compound; space group; case; theory; result
triclinic ClCsFe₃K₂O₁₄P₄; P1̄, no. 2; -; r2SCAN+U; "distance between the nearest phosphorus and oxygen atoms 1.49 Å; distance between the nearest iron and oxygen atoms 2.00 Å; distance between the nearest iron and chlorine atoms 2.67 Å; distance between the nearest potassium and oxygen atoms 2.70 Å; distance between the nearest cesium and oxygen atoms 3.18 Å"
monoclinic Pd₃Au₇ intermetallic; C2/m, no. 12; gold-site platinum (site 3 of 4), 14.3% Pt doping; PBEsol; N(E) within ~0.4 eV of E_F 0.629 states/eV per atom